When WMo (Cmmm) is calculated with DFT (r2SCAN), the bulk elastic modulus is 297 GPa.
When Mn₂AgCsI₈ (R-3) is calculated with r2SCAN+U+rVV10, the net magnetic moment μ is 0.67 μB per atom.
When PdGeBi (C2/m) is calculated with DFT (r2SCAN), the number of 6s electrons per bismuth atom in filled states is 1.8, the occupied Bi 6s band center relative to the Fermi level is -10.93 eV, the number of 6p electrons per bismuth atom in filled states is 3.0 and the occupied Bi 6p band center relative to the Fermi level is -3.04 eV.
When the (11-20) surface of Ni₂PdCo₃ (P3m1) (6.3 Å slab) is calculated with hybrid DFT (HSE06), the highest spin magnetic moment among all atomic sites is 2.329 μ_B.
When germanium(II) telluride (GeTe) (Pnma) (600 K) is calculated with r2SCAN+rVV10, the median mean free path of heat carriers is 9.3 nm, the median group speed of heat-conducting phonon modes is 1.5 km/s and the median lifetime of heat-carrying phonons is 5.5 ps.
We ran DFT (r2SCAN) on Pt₄RhMo (C2/m) and found that its ΔEf is -0.22 eV per atom.
When SnGa₃Ag₂ (Cmcm) is calculated with DFT (r2SCAN), the interband contribution to ε2 at 3 eV is 9.5 and the interband contribution to ε2 at 5 eV is 3.3.
When TaInS₄ (P4₁22) is calculated with r2SCAN+rVV10, the volume per atom is 23.8 A^3/atom.
We ran hybrid DFT (HSE06) on Cd₃Hg₃RbGeAs₃S₁₂ (R3) and found that its theoretical Eg is 2.62 eV.
We ran hybrid DFT (HSE06) on Ti3Al2 (R-3m) (remark: doubtful) and found that its DOS near EF (about ±0.2 eV) is 0.309 states/eV per atom, its spin polarisation in the vicinity of the Fermi level is -25.98 % and its highest spin magnetic moment among all atomic sites is 0.886 μ_B.
We ran r2SCAN+rVV10 on the (110) surface of ordered Hf₀.₅Ti₂.₅Te (P-4m2) and found that its specific surface energy is 1.39 J/m².
We ran DFT (PBEsol) on aluminum orthoarsenate (AlAsO₄) (Fd-3m) and found that its static εr is 15.7.
We ran DFT (r2SCAN) on cubic Al₃Pu and found that its largest atomic magnetic moment is 4.93 μ_B, its μ_0M_s is 0.00 T, its absolute value of the spin polarization at EF is 0.00 % and its energetic preference for ferromagnetism over the lowest-lying alternative ordering is -177 meV per magnetic atom.
We ran r2SCAN+rVV10 on Cs3BiO3 (P213) and found that its conduction-band effective mass is 1.80 m0.
We ran HSEsol on Sc₂₄GeTe₁₁S₂₄ (Pmmm) and found that its volume per atom is 24.2 A^3/atom.
When the point defect Va(F) in Al₂SnB₂O₆F₂ (I4₁/amd) is calculated with r2SCAN with HSE06 band edges, the (+/0) CTL above the VBM is 3.98 eV, the (+/0) CTL below the CBM is 1.36 eV, the (0/-) CTL above the VBM is 4.43 eV and the (0/-) CTL below the CBM is 0.90 eV.